Al1 B3 N2 P2 (space group No. 25) by rVV10 → conventional cell volume 109.8 Å³, number of atoms in the cell 8